Simulation summary

MnO in P63mc, on the lattice of CdO
functional: PBEsol+DMFT
maximum PM-phase persistent d-shell moment: 4.883 μ_B
maximum equal-time d-shell moment: 4.895 μ_B

Ti4CoAl3 in Cm
functional: PBEsol+DMFT
maximum PM-phase persistent d-shell moment: 0.245 μ_B
maximum equal-time d-shell moment: 1.675 μ_B
quasiparticle mass renormalization: 1.268

lacunar spinel V<sub>4</sub>GeSe<sub>8</sub> in F-43m, cubic
functional: PBEsol+DMFT
maximum PM-phase persistent d-shell moment: 0.907 μ_B
maximum equal-time d-shell moment: 2.022 μ_B
quasiparticle mass renormalization: 2.174

Ir<sub>2</sub>FeV in Pmmm, orthorhombic
functional: PBEsol+DMFT
maximum PM-phase persistent d-shell moment: 1.960 μ_B
maximum equal-time d-shell moment: 2.470 μ_B